DFT results

| crystal | symmetry | functional | mobility of electrons at 900 K by AMSET [cm²/(V s)] | peak power factor with electrons at 900 K by AMSET [μW/(cm K²)] | Seebeck coefficient with 10¹⁹ electrons per cm³ at 900 K by AMSET [μV/K] | peak figure of merit with electrons at 900 K for an assumed lattice | mobility of electrons at 900 K by AMSET along the second-best axis [cm²/(V s)] | rate at which polar phonons scatter electrons in the pure crystal at 900 K [per ps] |
|---|---|---|---|---|---|---|---|---|
| Al2SiTe | I-42d | AMSET without the carriers' screening of phonons (r²SCAN's bands fitted to HSE06's, with spin-orbit coupling) | 45 | 39.3 | -436 | 1.47 | 52 | 73.3 |